First-principles data

DFT (r2SCAN) run on BaMg4Sn3 in P4/mmm finished: ratio of absorption cross-section to particle volume for a small sphere suspended in water at wavelengths of 400 to 700 nm = 8.1 μm²/μm³, ratio of absorption cross-section to particle volume for a small sphere suspended in water at wavelengths of 700 to 1350 nm = 1.7 μm²/μm³
DFT (r2SCAN) run on Ta2NbPt8 in C2/m finished: ratio of absorption cross-section to particle volume for a small sphere suspended in water at wavelengths of 400 to 700 nm = 8.3 μm²/μm³, ratio of absorption cross-section to particle volume for a small sphere suspended in water at wavelengths of 700 to 1350 nm = 3.4 μm²/μm³
DFT (r2SCAN) run on Ti4MoSe4 in I4/m finished: ratio of absorption cross-section to particle volume for a small sphere suspended in water at wavelengths of 400 to 700 nm = 18 μm²/μm³, ratio of absorption cross-section to particle volume for a small sphere suspended in water at wavelengths of 700 to 1350 nm = 5.6 μm²/μm³
DFT (r2SCAN) run on BaNi2Al in Pmmn finished: ratio of absorption cross-section to particle volume for a small sphere suspended in water at wavelengths of 400 to 700 nm = 21 μm²/μm³, ratio of absorption cross-section to particle volume for a small sphere suspended in water at wavelengths of 700 to 1350 nm = 5.5 μm²/μm³
DFT (r2SCAN) run on Co2NiRh in I4/mmm finished: ratio of absorption cross-section to particle volume for a small sphere suspended in water at wavelengths of 400 to 700 nm = 12 μm²/μm³, ratio of absorption cross-section to particle volume for a small sphere suspended in water at wavelengths of 700 to 1350 nm = 3.4 μm²/μm³
DFT (r2SCAN) run on CaIrIn in P-62m finished: ratio of absorption cross-section to particle volume for a small sphere suspended in water at wavelengths of 400 to 700 nm = 16 μm²/μm³, ratio of absorption cross-section to particle volume for a small sphere suspended in water at wavelengths of 700 to 1350 nm = 4.6 μm²/μm³
DFT (r2SCAN) run on Mg14CuBi in P-6m2 finished: ratio of absorption cross-section to particle volume for a small sphere suspended in water at wavelengths of 400 to 700 nm = 7.1 μm²/μm³, ratio of absorption cross-section to particle volume for a small sphere suspended in water at wavelengths of 700 to 1350 nm = 1.8 μm²/μm³
DFT (r2SCAN) run on MoNi4Pd3 in I4/mmm finished: ratio of absorption cross-section to particle volume for a small sphere suspended in water at wavelengths of 400 to 700 nm = 10 μm²/μm³, ratio of absorption cross-section to particle volume for a small sphere suspended in water at wavelengths of 700 to 1350 nm = 2.6 μm²/μm³
DFT (r2SCAN) run on CoPd3In2Se6 in P-3m1 finished: ratio of absorption cross-section to particle volume for a small sphere suspended in water at wavelengths of 400 to 700 nm = 16 μm²/μm³, ratio of absorption cross-section to particle volume for a small sphere suspended in water at wavelengths of 700 to 1350 nm = 4.6 μm²/μm³
DFT (r2SCAN) run on Nb5Pd4Au in P4/mmm finished: ratio of absorption cross-section to particle volume for a small sphere suspended in water at wavelengths of 400 to 700 nm = 16 μm²/μm³, ratio of absorption cross-section to particle volume for a small sphere suspended in water at wavelengths of 700 to 1350 nm = 3.5 μm²/μm³
DFT (r2SCAN) run on Fe2NbIn in P4/mmm finished: ratio of absorption cross-section to particle volume for a small sphere suspended in water at wavelengths of 400 to 700 nm = 12 μm²/μm³, ratio of absorption cross-section to particle volume for a small sphere suspended in water at wavelengths of 700 to 1350 nm = 3.5 μm²/μm³
DFT (r2SCAN) run on Y2RhIr4Ge3 in P-4m2 finished: ratio of absorption cross-section to particle volume for a small sphere suspended in water at wavelengths of 400 to 700 nm = 15 μm²/μm³, ratio of absorption cross-section to particle volume for a small sphere suspended in water at wavelengths of 700 to 1350 nm = 4.6 μm²/μm³
DFT (r2SCAN) run on Ho3WB7 in Cmcm finished: ratio of absorption cross-section to particle volume for a small sphere suspended in water at wavelengths of 400 to 700 nm = 13 μm²/μm³, ratio of absorption cross-section to particle volume for a small sphere suspended in water at wavelengths of 700 to 1350 nm = 6.5 μm²/μm³
DFT (r2SCAN) run on VAlB4 in P6/mmm finished: ratio of absorption cross-section to particle volume for a small sphere suspended in water at wavelengths of 400 to 700 nm = 15 μm²/μm³, ratio of absorption cross-section to particle volume for a small sphere suspended in water at wavelengths of 700 to 1350 nm = 5.1 μm²/μm³
DFT (r2SCAN) run on KScCu2P2 in P-3m1 finished: ratio of absorption cross-section to particle volume for a small sphere suspended in water at wavelengths of 400 to 700 nm = 12 μm²/μm³, ratio of absorption cross-section to particle volume for a small sphere suspended in water at wavelengths of 700 to 1350 nm = 1.5 μm²/μm³
DFT (r2SCAN) run on Ba3Pd7Au2 in R-3m finished: ratio of absorption cross-section to particle volume for a small sphere suspended in water at wavelengths of 400 to 700 nm = 15 μm²/μm³, ratio of absorption cross-section to particle volume for a small sphere suspended in water at wavelengths of 700 to 1350 nm = 3.3 μm²/μm³